Calculated properties

crystal  space group  functional  result
SrMgSn2  P4/mmm  DFT-r2SCAN  4d-projected local density of states at the Fermi level per eV per strontium atom 0.38; 5s-projected local density of states at the Fermi level per eV per tin atom 0.045; 5p-projected local density of states at the Fermi level per eV per tin atom 0.42
LiCaSnN  I4mm  DFT-r2SCAN  3d-projected local density of states at the Fermi level per eV per calcium atom 0.14; 5s-projected local density of states at the Fermi level per eV per tin atom 0.041; 5p-projected local density of states at the Fermi level per eV per tin atom 0.41; 2p-projected local density of states at the Fermi level per eV per nitrogen atom 0.17
MnSnTe2  R-3m  r2SCAN+rVV10  3d-projected local density of states at the Fermi level per eV per manganese atom 0.012; 5s-projected local density of states at the Fermi level per eV per tin atom 0.007; 5p-projected local density of states at the Fermi level per eV per tin atom 0.070; 5s-projected local density of states at the Fermi level per eV per tellurium atom 0.003; 5p-projected local density of states at the Fermi level per eV per tellurium atom 0.012
Pd4Cu3Ga  I4/mmm  DFT-r2SCAN  4d-projected local density of states at the Fermi level per eV per palladium atom 0.16; 3d-projected local density of states at the Fermi level per eV per copper atom 0.13; 4s-projected local density of states at the Fermi level per eV per gallium atom 0.043; 4p-projected local density of states at the Fermi level per eV per gallium atom 0.37
Ba₃Ga₄Sn₄  Immm  DFT-r2SCAN  5d-projected local density of states at the Fermi level per eV per barium atom 0.43; 4s-projected local density of states at the Fermi level per eV per gallium atom 0.051; 4p-projected local density of states at the Fermi level per eV per gallium atom 0.22; 5s-projected local density of states at the Fermi level per eV per tin atom 0.049; 5p-projected local density of states at the Fermi level per eV per tin atom 0.22
Pt₂ZrIn  P6₃/mmc  DFT-r2SCAN  5d-projected local density of states at the Fermi level per eV per platinum atom 0.22; 4d-projected local density of states at the Fermi level per eV per zirconium atom 0.81; 5s-projected local density of states at the Fermi level per eV per indium atom 0.029; 5p-projected local density of states at the Fermi level per eV per indium atom 0.55
Nb4CN  C2/m  DFT-r2SCAN  4d-projected local density of states at the Fermi level per eV per niobium atom 0.61; 2p-projected local density of states at the Fermi level per eV per carbon atom 0.057; 2p-projected local density of states at the Fermi level per eV per nitrogen atom 0.060
YSc₂MgCu₄  R3̄m  DFT-r2SCAN  4d-projected local density of states at the Fermi level per eV per yttrium atom 0.79; 3d-projected local density of states at the Fermi level per eV per scandium atom 1.05; 3d-projected local density of states at the Fermi level per eV per copper atom 0.091
BaCuP₂  P2/m  DFT-r2SCAN  5d-projected local density of states at the Fermi level per eV per barium atom 0.16; 3d-projected local density of states at the Fermi level per eV per copper atom 0.090; 3p-projected local density of states at the Fermi level per eV per phosphorus atom 0.32
AuBi₂As  R3m  r2SCAN+rVV10  5d-projected local density of states at the Fermi level per eV per gold atom 0.074; 6s-projected local density of states at the Fermi level per eV per bismuth atom 0.025; 6p-projected local density of states at the Fermi level per eV per bismuth atom 0.48; 4s-projected local density of states at the Fermi level per eV per arsenic atom 0.041; 4p-projected local density of states at the Fermi level per eV per arsenic atom 0.26
Ta₄VMo₃  Pmmm  DFT-r2SCAN  5d-projected local density of states at the Fermi level per eV per tantalum atom 0.55; 3d-projected local density of states at the Fermi level per eV per vanadium atom 1.19; 4d-projected local density of states at the Fermi level per eV per molybdenum atom 0.64
VWIrPt  Pmmm  DFT-r2SCAN  3d-projected local density of states at the Fermi level per eV per vanadium atom 0.80; 5d-projected local density of states at the Fermi level per eV per tungsten atom 0.56; 5d-projected local density of states at the Fermi level per eV per iridium atom 0.26; 5d-projected local density of states at the Fermi level per eV per platinum atom 0.19